W₂TeSe₂S [P3m1]
functional: r²SCAN+rVV10
volume of the conventional unit cell: 126.5 Å³
number of formula units Z: 1

CaAl₂C₂ [P-3m1]
functional: DFT-PBEsol
unit cell volume: 64.10 Å³
number of atoms in the cell: 5

C₂₀H₄₀N₄P₂ [P-1]
functional: r²SCAN+rVV10
unit-cell volume: 553.7 Å³
number of formula units Z: 1

beta-Sn₃N₄
functional: DFT-PBE
volume of the unit cell: 240.2 Å³
number of formula units Z: 2

InTiPt6 [P4/mmm]
functional: SevenNet-0 (machine-learned potential)
cell volume: 128.5 Å³
number of formula units Z: 1
volume per atom: 16.06 Å³

RbMg3ZnPAs2 [Pmm2]
functional: optB88-vdW
unit cell volume (8 atoms): 196.8 Å³
volume per atom: 24.60 Å³

BaPbSn2F8 [Imm2]
functional: SevenNet-0 (machine-learned potential)
conventional cell volume (Z = 2): 458.0 Å³
volume per atom: 19.08 Å³

Sr₃MnTi₂O₉ [P-3m1]
functional: r²SCAN+U
volume of the conventional unit cell (15 atoms): 174.0 Å³

HfTiNbSn [P4mm]
functional: DFT-r2SCAN
unit cell volume (Z = 1): 78.03 Å³
volume per atom: 19.51 Å³

double perovskite La₂MgSnO₆
functional: DFT-r2SCAN
unit-cell volume (20 atoms): 259.6 Å³

LiNO3 [R-3c]
functional: DFT-PBEsol
volume of the unit cell (hexagonal axes, Z = 6): 283.4 Å³

CeTaNb₂C₄ [R-3m]
functional: DFT-r2SCAN
cell volume V (hexagonal axes): 296.4 Å³
number of atoms in the cell: 24

Sc₃Sn [Pm-3m]
functional: BLYP
cell volume: 94.70 Å³
number of formula units Z: 1

BaLaSe₂ [R-3m]
functional: r²SCAN+rVV10
unit-cell volume (hexagonal axes): 377.2 Å³
number of formula units Z: 3

LiNbO3-type ZnGeO₃
functional: rigid-ion Morse (force field)
volume of the unit cell (hexagonal axes, 30 atoms): 283.4 Å³

PdNiB [Pmn2₁]
functional: DFT-PBE
cell volume V: 68.54 Å³
number of formula units Z: 2
volume per atom: 11.42 Å³